DFT results

Q: What does r2SCAN, of the electrons alone, at long wavelengths give for CsBeP [No. 12]?
A: The real part of the refractive index is 2.273 and the optical birefringence is 0.487.

Q: What does r2SCAN give for Ba₂Ti₂O₅ [No. 123]?
A: The density is 5.78 g/cm^3, the energy relative to competing phases is 49 meV per atom, the cohesive energy per atom is 6.21 eV/atom and the DOS at the Fermi level is 0.19 per eV per atom.

Task: estimate the r2SCAN+rVV10 result for Ni₃SnSbS₂ [No. 166] (spin-unpolarized).
Answer: density 6.96 g/cm^3, cohesive energy per atom 4.23 eV/atom and DOS at the Fermi level 0.33 per eV per atom

Task: estimate the r2SCAN result for In₄S₃ [No. 58].
Answer: E_form -0.59 eV/atom

Task: estimate the r2SCAN result for Ba₂H₃PO₄(HPO₃)₂ [No. 1].
Answer: density 3.31 g/cm^3, energy relative to competing phases 27 meV per atom and cohesive energy per atom 4.84 eV/atom

Task: estimate the r2SCAN+U result for Pb₂CoTaO₆ [No. 12].
Answer: total magnetic moment per atom 0.00 μB per atom

Q: What does an optimally tuned hybrid (PBE-based) give for KInCl₄ [No. 88]?
A: The tuned short-range exact-exchange admixture is 44.9 % and the Wannier spread Ω of the orbital used for tuning is 1.36 Å².

Task: estimate the PET-MAD-S 1.6 (machine-learned potential) result for In₄GaP₃Sb₂ [No. 160] ((0001) plane strained biaxially by +0.75%).
Answer: energy difference ΔE with respect to the unstrained lattice 0.924 meV per atom and direction-averaged in-plane stress σip (positive for tension) 0.726 GPa